r2SCAN gives Rh2AuBe3 (P4/mmm) an E above hull of 12 meV/atom, a cohesion energy of 4.84 eV per atom, an electronic DOS g(E_F) of 0.19 per eV per atom, a bare linear specific-heat coefficient γ_b of 2.70 mJ/(mol K²), a calculated density of 10.58 g/cc and a SOC-corrected formation energy of -0.558 eV per atom.